{"compound": "rhombohedral CoPtNi5 intermetallic", "space_group": "R3m", "method": "EAM (force field)", "unit cell volume (hexagonal axes, Z = 3) [Å³]": 240.8, "volume per atom [Å³]": 11.47}
{"compound": "RuTe2", "space_group": "Pa-3", "method": "PET-OMat-S (machine-learned potential)", "unit cell volume (Z = 4) [Å³]": 268.8}
{"compound": "monoclinic SSbScSeTe", "space_group": "Cm", "method": "r²SCAN+D3(BJ)-ATM", "unit cell volume (Z = 4) [Å³]": 543.4}
{"compound": "monoclinic In4N3Sb", "space_group": "Pm", "method": "PBEsol", "unit cell volume (Z = 1) [Å³]": 153.1}
{"compound": "SiGe", "space_group": "Ama2", "method": "LDA", "unit cell volume [Å³]": 337.7, "number of formula units Z": 8}
{"compound": "tetragonal SSeZn2", "space_group": "P-4m2", "method": "r2SCAN", "unit cell volume [Å³]": 84.40, "number of formula units Z": 1}
{"compound": "FeIr3", "space_group": "P63/mmc", "method": "OFR2", "remark": "not the ground state", "unit cell volume (8 atoms) [Å³]": 108.5}
{"compound": "orthorhombic Rh3Ga intermetallic", "space_group": "Pmmn", "method": "PBEsol", "unit cell volume (Z = 2) [Å³]": 108.8}